DFT results

1. Np4AsP3 [Im-3m]: DFT (r2SCAN) unit cell volume (16 atoms) 342.3 Å³
2. Ti3MoCu2 [P4/mmm]: hybrid DFT (HSE06) unit cell volume 89.66 Å³, number of formula units Z 1
3. KLaNb2O6 [I-42m]: LAK unit cell volume 267.0 Å³, number of formula units Z 2
4. hafnium dioxide (HfO2) [P-3m1]: vdW-DF3-opt2 unit cell volume (Z = 1) 41.94 Å³
5. KYCo2O6 [P4/mmm]: DFT (PBEsol) unit cell volume (Z = 1) 104.0 Å³
6. Mg2PdAu6 [C2/m]: DFT (r2SCAN) unit cell volume (Z = 2) 306.4 Å³
7. LiSnF3 [R3m]: HSE06+D3 unit cell volume (hexagonal axes, Z = 3) 195.6 Å³, volume per atom 13.04 Å³
8. Tl2Ba2CaNi2O8 [I4/mmm]: DFT (r2SCAN) unit cell volume 434.7 Å³, number of atoms in the cell 30
9. PbHfCl6 [Amm2]: r2SCAN+rVV10 unit cell volume (16 atoms) 377.8 Å³
10. TiMoN2 [P6_3/mmc]: hybrid DFT (HSE06) unit cell volume (Z = 2) 76.32 Å³
11. Ag8CuSb3 [P3m1]: HISS unit cell volume 239.5 Å³, number of formula units Z 1
12. SnSi3Ge4 [P-43m]: DFT (PBE) unit cell volume 190.1 Å³, number of formula units Z 1
13. PtNiGeSi [Pmn21]: SevenNet-l3i5 (machine-learned potential) unit cell volume (8 atoms) 117.2 Å³
14. Ba3Tm2O6 [R3]: DFT (r2SCAN) unit cell volume (hexagonal axes) 642.8 Å³, number of atoms in the cell 33
15. BiSbTe3 [R3m]: PET-OMAD-S (machine-learned potential) unit cell volume (hexagonal axes, Z = 3) 468.2 Å³
16. MoCuGa4 [I4/mmm]: DFT (r2SCAN) unit cell volume (12 atoms) 208.7 Å³
17. sodium tantalum oxide (NaTaO3) [R-3c]: r2SCAN+rVV10 unit cell volume (hexagonal axes) 351.3 Å³, number of atoms in the cell 30
18. silver trifluoride (AgF3) [P6_322]: WC unit cell volume (Z = 2) 110.0 Å³, volume per atom 13.75 Å³
19. Pt5In [P2/m]: DFT (PBEsol) unit cell volume 93.81 Å³, number of formula units Z 1
20. MgScTiS4 [Imma]: DFT (r2SCAN) unit cell volume (28 atoms) 582.1 Å³
21. Cd2Be3S3Se2 [R3m]: DFT (PBEsol) unit cell volume (hexagonal axes) 572.2 Å³, number of atoms in the cell 30, volume per atom 19.07 Å³
22. Pb2ZrHfO6 [R3m]: r2SCAN-L unit cell volume (hexagonal axes) 436.1 Å³, number of atoms in the cell 30, volume per atom 14.54 Å³
23. perovskite barium zirconium sulfide: PET-OMAD-S (machine-learned potential) unit cell volume 473.5 Å³, number of atoms in the cell 20
24. NbPdGe [P4/nmm]: PET-OMat-S (machine-learned potential) unit cell volume (Z = 2) 102.7 Å³